Computed values

According to r2SCAN, In3CuO (P4/mbm) has a density of 7.256 g/cm^3, an average nearest-neighbor distance of 2.476 Å, an a of 6.283 Å, a unit-cell edge length c of 4.915 Å and a mean distance d_avg of the 2 nearest atoms from the In site of 2.392 Å. According to r2SCAN, Tl2Sb2O(PO4)2 (C2/c) has a density of 5.18 g/cm^3 and an atomization energy per atom of 4.59 eV atom⁻¹. According to r²SCAN+rVV10, amorphous Bi53Ga21Ta18Pb8 oxide (remark: a learned potential made the glass) has a density of 7.887 g/cm^3, an E of 53.972 GPa, a mean cationic coordination number ⟨CN⟩ of 5.171, a mean bond length of 2.175 Å and an energy of formation of -1.861 eV atom⁻¹. At the r²SCAN+rVV10 level, CaHf2SnS6 (C2/m) shows a density of 4.80 g/cm^3, an energy relative to the most stable decomposition products of 64 meV per atom and an atomization energy per atom of 5.38 eV atom⁻¹.